Calculated properties

Task: estimate the r2SCAN+rVV10 result for Na2HgS2 in Pnnm, #58.
Answer: heat of formation -0.90 eV/atom

Task: estimate the r2SCAN+SOC result for AuAg2Sn in P-6m2, #187 (remark: doubtful: it includes the strain energy of another functional's geometry).
Answer: heat of formation 0.11 eV/atom

Task: estimate the r2SCAN+rVV10 result for V(OH)2 in P-3m1, #164.
Answer: heat of formation -1.55 eV/atom

Q: What does r2SCAN+U give for Cs3V4F12 in R3m, #160?
A: The heat of formation is -3.05 eV/atom.

Task: estimate the DFT (LDA) result for cubic F2Pb.
Answer: heat of formation -2.50 eV/atom
As measured, F2Pb (Fm-3m) has a formation enthalpy of -161.6 kcal/mol, or -2.336 eV/atom (β, 298 K).

Task: estimate the r2SCAN+rVV10 result for ZnCoSe2 in R3m, #160.
Answer: heat of formation -0.54 eV/atom

Q: What does DFT-r2SCAN give for Ba2Fe2O5 in Amm2, #38?
A: The heat of formation is -2.23 eV/atom.

Q: What does r2SCAN+rVV10 give for RbNaHF in P4/nmm, #129?
A: The heat of formation is -1.59 eV/atom.